Calculated properties

With r2SCAN with HSE06 band edges, we obtain for the YRh<sub>5</sub>/Ge(111) interface (remark: this method failed its lab check) a barrier height Φ<sub>Bn</sub> of 0.63 eV and a barrier height Φ<sub>Bp</sub> of 0.03 eV.

Calculations on LiHgBr<sub>3</sub> [C2/m] (biaxially strained by +1% in the (001) plane) with CHGNet 0.3.0+D3(BJ) (machine-learned potential) yield a lowest ω<sub>opt</sub>(Γ) (< 0 if imaginary) of 13.99 1/cm.

With r2SCAN+rVV10 and r2SCAN, we obtain for Sn2P2Se6 [Pc] a maximum longitudinal piezoelectric stress coefficient of 1.32 C/m², a maximum longitudinal piezoelectric strain coefficient of 54.0 pC/N, a max. shear d coefficient of 45.7 pC/N, a magnitude of the hydrostatic piezoelectric strain constant of 50.2 pC/N, a longitudinal piezoelectric g constant maximised over direction of 224 mV m/N and a square of the maximum thickness-mode electromechanical coupling factor of 27.0 %.

With r2SCAN+rVV10, we obtain for NaSn<sub>2</sub>Cl<sub>5</sub> [Pnnm] a mean Bader effective charge Q<sub>B</sub> of Na of 0.89 e, a mean Bader effective charge Q<sub>B</sub> of Sn of 1.32 e and a mean Bader effective charge Q<sub>B</sub> of Cl of -0.71 e.